compound  symmetry  case  method  remark  result
amorphous Ca40Al37Si23 oxide  -  -  r2SCAN+rVV10  a learned potential made the glass; this method failed its lab check; its conductivities tend to be low  Allen-Feldman thermal conductivity (100 K) 0.487 W/(m K); Allen-Feldman thermal conductivity (150 K) 0.676 W/(m K); Allen-Feldman thermal conductivity (200 K) 0.800 W/(m K); Allen-Feldman thermal conductivity (250 K) 0.884 W/(m K); Allen-Feldman thermal conductivity (400 K) 1.02 W/(m K); Allen-Feldman thermal conductivity (500 K) 1.06 W/(m K)
Ba5Ta2O9(O2)  C2/c, #15  neutral Ba vacancy, 8f (0.01, 0.16, 0.48), under barium-rich growth conditions  r2SCAN meta-GGA  -  formation energy 6.24 eV